First-principles data

According to DFT-r2SCAN, cobalt pentlandite (Co9S8) has a volume of the unit cell of 917.1 Å³ and a number of formula units Z of 4.
According to DFT-PBEsol, rocksalt sodium fluoride has a volume of the unit cell (8 atoms) of 99.10 Å³.
According to r²SCAN+rVV10, intermetallic Y3MgZn4 (No. 166) has a volume of the unit cell (hexagonal axes) of 506.2 Å³ and a number of atoms in the cell of 24.
At the DFT-PBEsol level, Ag2BC (No. 187) shows a volume of the unit cell of 50.73 Å³, a number of formula units Z of 1 and a volume per atom of 12.68 Å³.
At the r²SCAN+D3(BJ) level, Zr4N4AtI3 (No. 42) shows a volume of the unit cell of 1178 Å³ and a number of formula units Z of 4.
At the PET-OMat-S (machine-learned potential) level, intermetallic RhCu3 (No. 47) shows a volume of the unit cell (4 atoms) of 50.00 Å³.
According to DFT-PBEsol, Ti4Ru5Sn (P4/mmm) has a volume of the unit cell of 145.3 Å³ and a number of atoms in the cell of 10.
At the DFT-PBEsol level, Ce2RuAlO6 (cerium ruthenium aluminum oxide) (No. 123) shows a volume of the unit cell (Z = 1) of 111.4 Å³.
At the WC level, Cu3Te2 (copper telluride) (No. 99) shows a volume of the unit cell (Z = 1) of 94.65 Å³.
According to DFT-r2SCAN, Na2GaNb2N5 (sodium gallium niobium nitride) (No. 156) has a volume of the unit cell (Z = 1) of 118.8 Å³.
At the r²SCAN+U level, BiCrO4 (bismuth chromium oxide) (No. 70) shows a volume of the unit cell of 678.2 Å³ and a number of formula units Z of 8.
According to MACE-MPA-0 (machine-learned potential), intermetallic CoCu (No. 187) has a volume of the unit cell of 91.89 Å³ and a number of formula units Z of 4.
At the PET-MAD-S 1.6 (machine-learned potential) level, intermetallic Pd2Pb (No. 194) shows a volume of the unit cell (Z = 8) of 455.5 Å³.
At the DFT-PBE level, antifluorite potassium oxide (No. 225) shows a volume of the unit cell of 271.3 Å³ and a number of atoms in the cell of 12.
At the MACE-MPA-0 (machine-learned potential) level, intermetallic Co2Cu5 (No. 166) shows a volume of the unit cell (hexagonal axes, 21 atoms) of 245.6 Å³.
According to rev-vdW-DF2, PtTi2S4Se2 (No. 8) has a volume of the unit cell (Z = 2) of 358.1 Å³.